Compound	Symmetry	Case	Method	Result
C2ClNO	P-1	at 0.5 GPa	rev-vdW-DF2	electron effective mass 3.17 m_0
AuCu2Pd2Ni	P4/mmm	-	DFT-r2SCAN	V/N 14 Å³ per atom
Al2CuRu3(10-10) surface	P-3m1	thickness t = 3.6 Å	r2SCAN+D3(BJ)-ATM	D(E) averaged from about 0.2 eV below to about 0.2 eV above EF 1.182 states/eV per atom
FeEuCsO3	Cmcm	-	r2SCAN+U	spin polarization of the current 100 %